DFT results

Calculations on Pt2ThSe4 (I41/a) (gap: G0W0, wavelength: 248, period: 100, width: 30, height: 150) with Meep, on r2SCAN+rVV10 with the gap of G₀W₀@r2SCAN yield a wire-grid extinction ratio (ER) at λ = 248 nm of 47.4 dB and a 248 nm transmittance as a wire-grid polarizer of 40 %.